InGa2Al3As6 (R3, #146) | DFT (LDA) | unit cell volume (hexagonal axes, 36 atoms): 830.6 Å³
Ge6SnS3Se4 (Cm, #8) | MACE-MPA-0 (machine-learned potential) | conventional cell volume (28 atoms): 649.7 Å³
3R-WS2 (R3m) | PBE+D3(BJ) | cell volume (hexagonal axes): 156.3 Å³ | number of formula units Z: 3
SnPbZrTiO6 (Pmm2, #25) | SevenNet-0 (machine-learned potential) | cell volume V: 143.9 Å³ | number of formula units Z: 1
RuPtGeSi (P21, #4) | PET-OMat-S (machine-learned potential) | cell volume: 122.9 Å³ | number of formula units Z: 2 | volume per atom: 15.36 Å³
HoAlB4 (Pbam, #55) | DFT (r2SCAN) | cell volume: 241.7 Å³ | number of atoms in the cell: 24 | volume per atom: 10.07 Å³
LiPuO2(PO4) (P-1, #2) | DFT (r2SCAN) | unit cell volume: 237.6 Å³ | number of atoms in the cell: 18 | volume per atom: 13.20 Å³
MgPbSe2 (C2/m, #12) | PET-OMat-S (machine-learned potential) | unit cell volume (24 atoms): 616.4 Å³
hexagonal trilithium antimonide (P63/mmc, #194) | DFT (PBEsol) | unit cell volume (8 atoms): 154.2 Å³ | volume per atom: 19.27 Å³
calcium disulfate (P21, #4) | DFT (r2SCAN) | conventional cell volume: 335.6 Å³ | number of atoms in the cell: 20
rock-salt LiCl (Fm-3m) | r2SCAN+D4 | unit cell volume (8 atoms): 132.0 Å³ | volume per atom: 16.50 Å³
Fe3Co3Ni2 (R-3m) | DFT (r2SCAN) | cell volume V (hexagonal axes, 24 atoms): 270.0 Å³